Computed values

Sc2NbN3 in Pnma; r²SCAN; energy above hull: 85 meV/atom; cohesive energy: 6.70 eV/atom; states at Fermi level: 0.28 per eV per atom; unenhanced Sommerfeld coefficient: 3.90 mJ/(mol K²); density: 5.67 g/cm³